Cl8V3 [C2/m] by HSE06 -> calculated Eg (direct) 1.10 eV
AgTcO4(112) on an YNbO4(22-1) substrate by r2SCAN+rVV10 with HSE06 band edges -> valence-band offset (film minus the substrate) 0.142 eV, conduction-band offset (film minus the substrate) -2.52 eV
OsSbSe [P21] by r2SCAN+rVV10 -> ρ 10.80 g cm⁻³, E_hull (compound itself excluded from the hull) 34 meV/atom, cohesive energy of the solid 4.91 eV/atom; vs experimental value: OsSbSe (arsenopyrite type, P21/c): density 10.89 g/cm³ (298 K, X-ray density)
AgInMg14 [P4/mmm] by r2SCAN -> Fermi-level density of states 0.36 per eV per atom
FeSi [Pm-3m], +2% biaxial strain in the (111) plane by r2SCAN (remark: doubtful) -> average Fermi velocity 1.449 10⁵ m/s
HfAlB4 [P6/mmm] by r2SCAN -> colour parameter L* 71, CIE a* 3, colour coordinate b* 3, C*ab 4
NiRuSi2Sr [I-4m2], (100) face, t_film = 8.0 Å by PBEsol -> E_vac − EF 3.92 eV
Nb9Ta2 [C2/m] by r2SCAN -> ε2 at 0.5 eV excluding the intraband (Drude) term 29, ε2 at 0.75 eV excluding the intraband (Drude) term 10, ε2 at 1 eV excluding the intraband (Drude) term 8.7, ε2 at 1.25 eV excluding the intraband (Drude) term 11, ε2 at 1.5 eV excluding the intraband (Drude) term 12, ε2 at 2 eV excluding the intraband (Drude) term 15
WP4 [C2/c] by r2SCAN -> shear modulus of elasticity 106 GPa, Young modulus 258 GPa, Poisson's ratio (μ) 0.22, ρ 6.28 g cm⁻³, bulk modulus −V(∂P/∂V) 150 GPa, A^U 0.80
CaFe2O4-type BaLa2O4 by r2SCAN -> shear modulus of elasticity 42.2 GPa, Young modulus 109 GPa, Poisson's ratio (μ) 0.29, ρ 6.34 g cm⁻³, bulk modulus −V(∂P/∂V) 82.2 GPa, A^U 0.32
PbSnTe2 [R-3m], hole-type charge carriers by r2SCAN+SOC (remark: The undoped crystal's own electrons and holes change the coefficient by 10 μV/K or more up to 10¹⁸ per cm³ at 300 K, up to 10¹⁹ at 600 K and up to 10²⁰ at 900 K, and the second set's often at heavier doping and lower temperature too. Those values hang on the gap, and on giving electrons and holes the same relaxation time. r2SCAN usually makes a gap too narrow. HSE06 gives these bands a gap of 0.06 eV) -> maximum PF/τ at room temperature 50 ×10¹⁰ W/(m K² s), maximum PF/τ at 600 K 120 ×10¹⁰ W/(m K² s), maximum PF/τ at 900 K 170 ×10¹⁰ W/(m K² s)
Ba2Hf3Se8 [C2/m] by r2SCAN+rVV10 -> effective mass of holes in the b direction 0.62 m₀, hole effective mass at 8° from the c* axis 1.0 m₀, mh* (8° from a) 6.6 m₀
BrF2Rb [P63/mmc] by HSE06 -> mean atomic volume 28.0 A^3/atom
amorphous Ti76La24 oxide by r2SCAN+rVV10 (remark: a learned potential made the glass; this method failed its lab check; its conductivities tend to be low) -> κAF(100 K) 0.439 W/(m·K), κAF(150 K) 0.633 W/(m·K), κAF(200 K) 0.776 W/(m·K), κAF(250 K) 0.878 W/(m·K), κAF(400 K) 1.04 W/(m·K), κAF(500 K) 1.10 W/(m·K)
LiNSr [P42/mmc], hole-type charge carriers by HSE06+SOC -> thermoelectric power at room temperature and a carrier density of 1e+18 cm⁻³ 566 μV K⁻¹, thermoelectric power at room temperature and a carrier density of 1e+19 cm⁻³ 369 μV K⁻¹, thermoelectric power at room temperature and a carrier density of 1e+20 cm⁻³ 182 μV K⁻¹, thermoelectric power at room temperature and a carrier density of 1e+21 cm⁻³ 49 μV K⁻¹
Al10MgO16 [R3m] by r2SCAN -> ε∞ (r2SCAN) 2.96
BiO4Sc [P2/c], temperature: 600 K by r2SCAN -> median heat-carrier MFP 32 nm, median group velocity of heat-carrying phonons 2.8 km s⁻¹, median relaxation time of heat-carrying phonons 9.7 ps
CrCu4PdRh2 [P-4m2] by PBEsol -> ρ 10.28 g cm⁻³, average nearest-neighbor distance 2.553 Å, unit-cell edge length a 3.689 Å, c lattice constant 7.338 Å, avg. NN distance at the Cu site (12 neighbors) 2.605 Å
Cu3MnO14V4 [P1] by r2SCAN+U shifted to the HSE06 gap -> principal refractive index at 589 nm (46° from b) 2.17, refractive index at 589 nm at 15° to the c axis 2.94, n(589 nm) at 41° from the a axis 3.76
SnSi5 [I-4m2] by GFN1-xTB (tight binding) (remark: without LO-TO splitting) -> ω_max(Γ) 454 cm^-1
Zr6GaP2 [P-62m] by r2SCAN -> Zr 4d orbital occupancy per atom 3.1, Zr 4d-band center vs. EF (occupied states) -1.70 eV, Ga 4s orbital occupancy per atom 1.1, Ga 4s-band center vs. EF (occupied states) -6.77 eV, Ga 4p orbital occupancy per atom 2.4, Ga 4p-band center vs. EF (occupied states) -2.05 eV
BaCaTe2 [R-3m] by r2SCAN+rVV10 -> formation energy per atom -2.00 eV/atom
Fe2NiPt [Pmmm] by r2SCAN -> total magnetic moment per atom 1.78 μB/atom
MoSSe [P-3m1] by HSE06+SOC -> intrinsic electrical conductivity in the a direction divided by the relaxation time at 600 K 5.5e-05 ×10¹⁸ per Ω m s, intrinsic electrical conductivity in the a direction divided by the relaxation time at 900 K 0.0060 ×10¹⁸ per Ω m s, undoped electrical conductivity over relaxation time along the c axis at 600 K 2.8e-05 ×10¹⁸ per Ω m s, undoped electrical conductivity over relaxation time along the c axis at 900 K 0.0023 ×10¹⁸ per Ω m s